## Br4 Na1 Sb1 (space group C2/c, No. 15), Mössbauer hyperfine parameters of 121Sb
r²SCAN+rVV10 results
antimony isomer shift referenced to InSb: -8.52 mm/s
e²qQ for Sb: -5.22 mm/s
main component V$_{zz}$ of the EFG tensor at Sb: 11.9 ×10²¹ V/m²
Sb-site field-gradient asymmetry parameter: 0.94

## As1 Au2 K4 Sb1 (space group Amm2, No. 38), Mössbauer hyperfine parameters of 121Sb
r²SCAN+rVV10 results
antimony isomer shift referenced to InSb: 1.21 mm/s
e²qQ for Sb: 6.42 mm/s
main component V$_{zz}$ of the EFG tensor at Sb: -14.7 ×10²¹ V/m²
Sb-site field-gradient asymmetry parameter: 0.11